Formula, Symmetry, Theory, E_f [eV per atom]
Rb4As2S5, Cm, r2SCAN+rVV10, -0.98
TiSi2O6, C2, LDA, -3.17
Zr3NiIr2Ga2Al, Amm2, r2SCAN, -0.88
LaFeGe2, Cmmm, r2SCAN, -0.54
BeGa2O4, Pnma, HSEsol, -2.26
C7H9CuMo3N5O10, P21/m, r2SCAN+rVV10, -0.78
MgTaPd2, P4/mmm, r2SCAN, -0.47
full-Heusler TiPd2Sn, -, TPSS, -0.64
Sc6SbP2Se3, C2/m, r2SCAN, -1.70
Cu3PSe4, I-42m, r2SCAN, -0.20
Cs2HgI4, P21/m, r2SCAN+rVV10, -1.20
In4AlAsSb4, R3m, AM05, -0.09